| formula | symmetry | method | remark | result |
|---|---|---|---|---|
| double perovskite Ba2GdRuO6 | - | r2SCAN | - | unit cell volume (Z = 4) 595.2 Å³ |
| WRu2Co | P4/mmm | TM | - | cell volume V 52.90 Å³; number of atoms in the cell 4 |
| antifluorite magnesium stannide | Fm-3m | PBEsol | - | unit cell volume 306.4 Å³; number of formula units Z 4 |
| monoclinic silver telluride | - | r2SCAN+rVV10 | - | unit cell volume 282.6 Å³; number of atoms in the cell 12 |
| nitrosyl fluoride | P2_12_12_1 | r2SCAN+D3(BJ) | doubtful: it relaxed to a cell whose proportions differ from the given one's by over 8% | volume of the conventional unit cell (Z = 4) 168.3 Å³ |
| Ga2SeS | P-6m2 | PBE+D3(BJ) | - | unit cell volume 183.3 Å³; number of formula units Z 2 |
| In2GeTe | R-3m | r2SCAN+rVV10 | - | unit-cell volume (hexagonal axes) 311.3 Å³; number of formula units Z 3; volume per atom 25.94 Å³ |
| BiThN2I | Cmcm | r2SCAN+rVV10 | - | conventional cell volume 452.0 Å³; number of formula units Z 4 |
| ZnCu2 | I4/mmm | PBE | - | conventional cell volume 76.25 Å³; number of formula units Z 2 |
| bct Sn | I4/mmm | LAK | - | cell volume 59.62 Å³; number of atoms in the cell 2; volume per atom 29.81 Å³ |
| LaTi2O4 | Cmcm | r2SCAN | - | unit-cell volume 327.6 Å³; number of atoms in the cell 28 |
| Mn2CoGe2 | Pnma | r2SCAN | - | unit cell volume (20 atoms) 285.2 Å³ |
| Mg3Ir2Ga9 | Immm | r2SCAN | - | unit cell volume (Z = 2) 465.9 Å³ |
| strontium | Im-3m | PBEsol+D3(BJ) | - | unit cell volume 96.32 Å³; number of atoms in the cell 2 |
| Ba3O | Cmme | SCAN+rVV10 | - | unit cell volume (16 atoms) 861.0 Å³ |
| TaNO | I41md | SevenNet-l3i5 (machine-learned potential) | - | unit cell volume (12 atoms) 160.0 Å³; volume per atom 13.34 Å³ |